DFT results

When antifluorite Mg2Si is calculated with r2SCAN, the unit-cell volume is 253.4 Å³ and the number of atoms in the cell is 12.